| Crystal | Space group | Case | Functional | Result |
|---|---|---|---|---|
| InGeSe | R-3m | Cl-on-Se substitution, under the most favorable growth conditions for the defect | r2SCAN+rVV10 with HSE06 band edges | formation energy with Fermi level at valence band top (charge +1) 0.26 eV; formation energy with Fermi level at valence band top (charge 0) 1.00 eV; formation energy with Fermi level at valence band top (charge -1) 2.01 eV |
| AlGaN2 | P3m1 | +2.4% uniaxial strain along [11-20] | HSE06 | volume 11.0 Å³ per atom |
| Ta4WSe10 (tantalum tungsten selenide) | Cm | isolated sheet, 1 ML | r2SCAN+D3(BJ) | density of states within about 0.2 eV of the Fermi level 0.451 states/eV per atom |
| intermetallic La9Ru2Ir4 | P-3c1 | - | r²SCAN | electrons per atom (filled shells, Ir 5d) 8.0; band centre from the Fermi level (filled shells, Ir 5d) -2.50 eV |